Calculations on CaMgTl2 (Fm-3m) with MS0 yield a unit cell volume (Z = 4) of 413.2 Å³ and a volume per atom of 25.83 Å³. Calculations on trigonal HfSe2Te2Zr (P-3m1) with HSE06+D3(BJ) yield a unit cell volume of 154.8 Å³ and a number of formula units Z of 1.